crystal, space group, system, theory, remark, result
titanium manganese germanide TiMnGe, P-62m, -, DFT-r2SCAN, -, bulk modulus K 114 GPa
Na2RuO3, C2/c, -, DFT-r2SCAN, -, mean force-constant self-term for Na 82 N/m; mean force-constant self-term for Ru 455 N/m; mean force-constant self-term for O 186 N/m
ilmenite-type CaSnO3, -, -2% axial strain in the [11-20] direction, r2SCAN+D3(BJ)-ATM, -, "ΔE vs. the undeformed cell 2.809 meV per atom; uniaxial stress (+ tensile, − compressive) -3.301 GPa"
NaGaAs, C2/m, -, rSCAN, -, atomic volume 23.3 Å3/atom
TiCoPd2 intermetallic, P4/mmm, -, DFT-r2SCAN, -, average interband ε₂ between 800 and 2500 nm 32
cobalt nickel phosphide CoNiP6, C2/m, -, DFT-r2SCAN, -, shortest Co–P bond length 2.22 Å; nearest-neighbour spacing d(P–P) 2.23 Å; shortest Ni–P bond length 2.25 Å
Mg5PdCu4, P4/mmm, -, DFT-r2SCAN, -, worst-axis ρ_0λ 10.9 ×10⁻¹⁶ Ω m²
amorphous (SiO2)0.48(PbO)0.52, -, -, r2SCAN+rVV10, a learned potential made the glass, harmonic phonon specific heat at 500 K 0.365 J/g·K; harmonic phonon specific heat at 600 K 0.381 J/g·K